Crystal & Theory & Remark & Result \\
\hline
amorphous Sb15Se51S34 & r2SCAN+rVV10 & a learned potential made the glass; this method failed its lab check; its conductivities tend to be low & κAF at 600 K 0.144 W/(m K) \\
melt-quenched amorphous Te50S34Ge16 & r2SCAN+rVV10 & a learned potential made the glass; the alloy has partly unmixed; this method failed its lab check; its conductivities tend to be low & κAF at 100 K 0.118 W/(m K); κAF at 150 K 0.126 W/(m K); κAF at 200 K 0.129 W/(m K); κAF at 250 K 0.131 W/(m K); κAF at 400 K 0.133 W/(m K); κAF at 500 K 0.134 W/(m K) \\
melt-quenched amorphous SiO2-doped SnO2 (22 mol% SiO2) & r2SCAN+rVV10 & a learned potential made the glass; this method failed its lab check; its conductivities tend to be low & κAF at 600 K 0.769 W/(m K) \\
melt-quenched amorphous Si-Al-Mg-Ca-O-N (cation ratio Si:Al:Mg:Ca = 61:15:13:11, N/(N+O) = 0.45) & r2SCAN+rVV10 & a learned potential made the glass; this method failed its lab check; its conductivities tend to be low & κAF at 600 K 1.32 W/(m K) \\
melt-quenched amorphous Al0.35Hf0.24Si0.24Zr0.17O1.59N0.16 & r2SCAN+rVV10 & a learned potential made the glass; this method failed its lab check; its conductivities tend to be low & κAF at 600 K 1.06 W/(m K) \\
melt-quenched amorphous Si0.58Al0.33Sr0.09O0.7N0.7 & r2SCAN+rVV10 & a learned potential made the glass; this method failed its lab check; its conductivities tend to be low & κAF at 600 K 1.35 W/(m K) \\
melt-quenched amorphous Si0.24C0.48N0.11H0.17 (2.018 g/cc) & r2SCAN+rVV10 & a learned potential made the glass; this method failed its lab check; its conductivities tend to be low & κAF at 600 K 1.00 W/(m K) \\
melt-quenched amorphous HfO2-SiO2-Al2O3-Y2O3 (molar ratio 50.3:38:6.1:5.6) & r2SCAN+rVV10 & a learned potential made the glass; this method failed its lab check; its conductivities tend to be low & κAF at 100 K 0.351 W/(m K); κAF at 150 K 0.479 W/(m K); κAF at 200 K 0.573 W/(m K); κAF at 250 K 0.642 W/(m K); κAF at 400 K 0.762 W/(m K); κAF at 500 K 0.802 W/(m K) \\